Calculated properties

Within PBEsol, Pb2CdZnSe4 (space group Pm) (at 2 GPa) is found to have a calculated E$_{gap}$ of 0.67 eV. Within rev-vdW-DF2, Ba$_2$O$_2$Te (space group C2/m) is found to have a calculated E$_{gap}$ of 1.19 eV.